PbRhPuO6 [P-31c] was studied in r2SCAN+U, where its absolute value of the nuclear quadrupole coupling constant of oxygen equals 4.44 MHz and its highest-frequency O NQR line equals 1.25 MHz.

Mobile holes (h⁺) in Mg₂Ta₂O₇ [P-1] was studied in r2SCAN with spin–orbit coupling, where its thermoelectric power at 600 K and a carrier density of 1e+18 cm⁻³ equals 796 μV K⁻¹, its thermoelectric power at 600 K and a carrier density of 1e+19 cm⁻³ equals 598 μV K⁻¹, its thermoelectric power at 600 K and a carrier density of 1e+20 cm⁻³ equals 400 μV K⁻¹ and its thermoelectric power at 600 K and a carrier density of 1e+21 cm⁻³ equals 210 μV K⁻¹.

CdSb₂ [Pna2₁] was studied in r2SCAN and r2SCAN+rVV10 (remark: signs depend on the cell's orientation), where its linear electrooptic coefficient r42 (electronic only) equals 1.81 pm/V, its linear electrooptic coefficient r13 (electronic only) equals -1.80 pm/V, its linear electrooptic coefficient r51 (electronic only) equals -1.66 pm/V, its linear electrooptic coefficient r33 (electronic only) equals 1.80 pm/V and its linear electrooptic coefficient r23 (electronic only) equals 1.86 pm/V.

A neutral oxygen monovacancy in Ru₇IrO₁₆ [Immm] (site 8l at 0 0.19 0.37, O-rich) was studied in DFT-r2SCAN, where its formation energy of the unrelaxed defect equals 4.14 eV and its total moment difference (final − initial) equals -0.1 μB.

a-S₀.₅₇Se₀.₃₇Ge₀.₀₆ was studied in r2SCAN+rVV10 (remark: a learned potential made the glass), where its optical dielectric constant equals 5.33 and its static dielectric constant ε_0 equals 6.22.

Within DFT-r2SCAN, Ca3MgZn [Cmcm] is found to have a resistivity–mean free path product along the worst axis of 16.5 ×10⁻¹⁶ Ω m².

Nb3W5 [Im-3m] was studied in DFT-r2SCAN (remark: without LO-TO splitting), where its highest phonon wavenumber at q = 0 (without LO–TO splitting) equals 263 cm⁻¹.

Within DFT-r2SCAN, a (100) slab of SrAu₂Zn₂ [I4/mmm] (6.3 Å film) (remark: doubtful) is found to have a DOS within ~0.2 eV of E_F of 0.376 states/eV per atom.

Within DFT-r2SCAN, Ti₅Ge [Cmmm] (remark: metallic, and in good metals electrons carry most of the heat) is found to have an electron thermal conductivity k_e at 300 K (WF law) of 10 W/(m·K), a ratio of bulk to shear moduli (K/G) of 2.23, a longitudinal speed of sound of 5.92 km s⁻¹, a speed of sound (transverse waves) of 3.14 km s⁻¹, a mean sound velocity v_m of 3.51 km s⁻¹, a Θ_D of 410 K and a theoretical minimum κ_L of 1.0 W/(m·K).

PbMnWO₆ [P312] (spins parallel) was studied in vdW-DF2, where its magnetic moment per atom equals 0.33 μ_B/atom.

Zr3Ir2PdZnIn2 [Amm2] was studied in DFT-r2SCAN, where its calculated band gap in the presence of spin-orbit coupling equals 0.00 eV.

A neutral V vacancy in ZrV2Ga4 [I4/mmm] (V-rich) was studied in DFT-r2SCAN, where its E_f equals 2.17 eV.

Within DFT-r2SCAN, Y₃RuO₇ [Amm2] is found to have a ρ_calc of 5.68 g/cc, a decomposition energy (negative if stable) of -6 meV atom⁻¹ and a cohesive energy of 6.55 eV/atom.

Within r2SCAN+rVV10, LiTl2SnBr6 [P21/c] is found to have an energy above the convex hull of 60 meV atom⁻¹, a cohesive energy of 2.88 eV/atom, a ρ_calc of 5.60 g/cc and a spin-orbit-corrected formation energy per atom of -0.971 eV/atom.

Within DFT-r2SCAN, a neutral sulfur monovacancy in LaCuTeS [P2₁/c] (S-rich) is found to have an E_f of 4.06 eV.

An indium monovacancy in InAlP₂ [P-4m2] was studied in r2SCAN with HSE06 band edges, where its E_ZPL (electron capture, initial charge -1) equals 1.24 eV, its relaxation energy for electron capture in charge state -1 equals 0.27 eV, its mean phonon energy ħω for electron capture at q = -1 equals 29 meV, its lower bound on the electron–phonon coupling strength (Huang–Rhys S) for electron capture at defect charge -1 equals 9.3, its configuration-coordinate crossing-point barrier for electron capture by the -1 charge state equals 0.87 eV and its peak emission energy E_em for electron capture at charge -1 (if radiative) equals 0.97 eV.